Simulation summary

cesium tin fluoride (CsSnF<sub>3</sub>) in R3m, no. 160 was studied in r2SCAN+rVV10, where its cell volume V (hexagonal axes) equals 327.8 Å³ and its number of formula units Z equals 3.
beta-AgI in P63mc was studied in PBE, where its cell volume V (Z = 2) equals 145.6 Å³.
Within r2SCAN+rVV10, Ti<sub>3</sub>CTe in P4/nmm, no. 129 is found to have a cell volume V of 152.8 Å³ and a number of formula units Z of 2.
Within r2SCAN, intermetallic Fe<sub>2</sub>Pd<sub>6</sub>Ga in Fmmm, no. 69 is found to have a cell volume V (Z = 4) of 518.0 Å³.
cesium silver thallium selenide (CsAg<sub>2</sub>TlSe<sub>2</sub>) in P-3m1, no. 164 was studied in r2SCAN, where its cell volume V (6 atoms) equals 175.7 Å³.
Within MACE-MPA-0+D3(BJ) (machine-learned potential), GaB<sub>5</sub>N<sub>4</sub>P<sub>2</sub> in Amm2, no. 38 (remark: doubtful: it relaxed to a cell whose proportions differ from the given one's by over 8%) is found to have a cell volume V of 288.6 Å³ and a number of formula units Z of 2.
intermetallic CoAg<sub>5</sub>Al in I4mm, no. 107 was studied in PBEsol, where its cell volume V (Z = 2) equals 217.7 Å³ and its volume per atom equals 15.55 Å³.
intermetallic PtCuAl<sub>3</sub> in P3m1, no. 156 was studied in LDA, where its cell volume V equals 75.26 Å³ and its number of atoms in the cell equals 5.
intermetallic LaPtCuIn<sub>2</sub> in P4/nmm, no. 129 was studied in PET-OMat-S (machine-learned potential), where its cell volume V equals 226.4 Å³, its number of formula units Z equals 2 and its volume per atom equals 22.64 Å³.
TiFe6Ga2Ge4 in P6/mmm was studied in r2SCAN, where its cell volume V equals 177.8 Å³, its number of formula units Z equals 1 and its volume per atom equals 13.68 Å³.
Within PET-OMat-S (machine-learned potential), Ge<sub>2</sub>Si in P3m1, no. 156 is found to have a cell volume V of 270.9 Å³, a number of formula units Z of 4 and a volume per atom of 22.58 Å³.
TiSi<sub>3</sub>O<sub>8</sub> in Immm, no. 71 was studied in rigid-ion Morse (force field), where its cell volume V equals 213.0 Å³ and its number of atoms in the cell equals 24.
Within PBEsol, titanium niobium silicide (Ti<sub>3</sub>NbSi<sub>4</sub>) in Pmmm, no. 47 is found to have a cell volume V of 115.9 Å³ and a number of formula units Z of 1.
RbB2O3F in P3 was studied in r2SCAN, where its cell volume V (7 atoms) equals 88.76 Å³.
wulfenite (PbMoO<sub>4</sub>) was studied in PBEsol, where its cell volume V equals 347.5 Å³ and its number of atoms in the cell equals 24.
Within MACE-MPA-0 (machine-learned potential), intermetallic MoAg in R-3m, no. 166 is found to have a cell volume V (hexagonal axes) of 98.75 Å³ and a number of atoms in the cell of 6.